Simulation summary

## Sc3Al5O12 (Ia-3d)
a learned potential, harmonic, on a structure that the potential relaxed and DFT didn't results
minimum optical mode frequency at Γ from a machine-learning force field (MLFF, imaginary modes negative): 142 cm⁻¹
ω_max(Γ) (MLIP, no LO-TO splitting): 941 cm⁻¹
lowest cell-doubling zone-boundary phonon frequency (MLIP, imaginary modes shown as negative): 138 cm⁻¹
most negative phonon frequency (MLIP, 0 if no imaginary modes): 0 cm⁻¹
maximum phonon frequency (machine-learning potential): 941 cm⁻¹
average phonon frequency from a machine-learning interatomic potential: 461 cm⁻¹

## NiCu6Sn (Pmmn)
PET-MAD, harmonic, on a structure that the potential relaxed and DFT didn't results
minimum optical mode frequency at Γ from a machine-learning force field (MLFF, imaginary modes negative): 13 cm⁻¹
ω_max(Γ) (MLIP, no LO-TO splitting): 260 cm⁻¹
lowest cell-doubling zone-boundary phonon frequency (MLIP, imaginary modes shown as negative): 7 cm⁻¹
most negative phonon frequency (MLIP, 0 if no imaginary modes): 0 cm⁻¹
maximum phonon frequency (machine-learning potential): 268 cm⁻¹
average phonon frequency from a machine-learning interatomic potential: 164 cm⁻¹

## Y3InN4 (R-3m)
PET-MAD, harmonic, on a structure that the potential relaxed and DFT didn't results
minimum optical mode frequency at Γ from a machine-learning force field (MLFF, imaginary modes negative): 88 cm⁻¹
ω_max(Γ) (MLIP, no LO-TO splitting): 583 cm⁻¹
lowest cell-doubling zone-boundary phonon frequency (MLIP, imaginary modes shown as negative): 46 cm⁻¹
most negative phonon frequency (MLIP, 0 if no imaginary modes): 0 cm⁻¹
maximum phonon frequency (machine-learning potential): 599 cm⁻¹
average phonon frequency from a machine-learning interatomic potential: 286 cm⁻¹

## MgSb2SiTe6 (P-3)
PET-MAD, harmonic, on a structure that the potential relaxed and DFT didn't results
minimum optical mode frequency at Γ from a machine-learning force field (MLFF, imaginary modes negative): 7 cm⁻¹
ω_max(Γ) (MLIP, no LO-TO splitting): 483 cm⁻¹
lowest cell-doubling zone-boundary phonon frequency (MLIP, imaginary modes shown as negative): 5 cm⁻¹
most negative phonon frequency (MLIP, 0 if no imaginary modes): 0 cm⁻¹
maximum phonon frequency (machine-learning potential): 484 cm⁻¹
average phonon frequency from a machine-learning interatomic potential: 122 cm⁻¹